Computed values

At the r2SCAN with HSE06 band edges level, a Zr dopant on a Bi site (Zr_Bi) in monazite-type BiPO4 (P21/c) (at the defect's most favorable μ limit) (remark: further charges may be stable) shows a formation energy for EF in the middle of the band gap of 0.38 eV.

At the r2SCAN with HSE06 band edges level, Ga on Na's site in NaGaO2 (Pna21) (in the growth that favours it most) (remark: further charges may be stable) shows a formation energy for EF in the middle of the band gap of -0.44 eV.

At the r2SCAN with HSE06 band edges level, a P dopant on a Cr site (P_Cr) in K3MnCrO8 (R3m) (in equilibrium with the competing phases the host would decompose into) (remark: further charges may be stable) shows a formation energy for EF in the middle of the band gap of 0.69 eV.

At the r2SCAN+rVV10 with HSE06 band edges level, S on Se's site in Cd2SeS (P-4m2) (in the growth that favours it most) shows a formation energy for EF in the middle of the band gap of -0.04 eV.

According to r2SCAN+rVV10 with HSE06 band edges, a Si vacancy (V_Si) in Ba13Sn8Si6As22 (I-42m) (4d position, fractional coordinates 0, 0.5, 0.25, optimal growth conditions for forming this defect) (remark: further charges may be stable) has a formation energy for EF in the middle of the band gap of 1.78 eV.

At the r2SCAN with HSE06 band edges level, F on S's site in LiAg2PS4 (I-42m) (in the growth that favours it most) shows a formation energy for EF in the middle of the band gap of 1.82 eV.

According to r2SCAN with HSE06 band edges, a Mg dopant on a Ga site (Mg_Ga) in GaAl2N3 (Cc) (at the defect's most favorable μ limit) (remark: further charges may be stable) has a formation energy for EF in the middle of the band gap of 0.84 eV.

At the r2SCAN+rVV10 with HSE06 band edges level, a native Sr interstitial (Sr_i) in Sr6SeS5 (C2/m) (at the defect's most favorable μ limit) (remark: further charges may be stable) shows a formation energy for EF in the middle of the band gap of 2.01 eV.

According to r2SCAN+rVV10 with HSE06 band edges, a Sn-on-Sr antisite (Sn_Sr) in Sr2SnS4 (Ama2) (4b site (0.25, 0.19, 0.46), under growth conditions most favorable to the defect) (remark: further charges may be stable) has a formation energy for EF in the middle of the band gap of 0.41 eV.

At the r2SCAN+rVV10 with HSE06 band edges level, a Se vacancy (V_Se) in HgCd2SeS2 (Cmc21) (at the defect's most favorable μ limit) (remark: further charges may be stable) shows a formation energy for EF in the middle of the band gap of 1.31 eV.

At the r2SCAN with HSE06 band edges level, an As dopant on a Se site (As_Se) in Ag2SiSe3 (P21/c) (Wyckoff 4e, fractional coordinates (0.34, 0.18, 0.02), defect formation energy minimized over allowed chemical potentials) shows a formation energy for EF in the middle of the band gap of 0.74 eV.

At the r2SCAN with HSE06 band edges level, a H interstitial (H_i) in Ba3ZnNb2O9 (P-3m1) (at the defect's most favorable μ limit) shows a formation energy for EF in the middle of the band gap of 0.42 eV.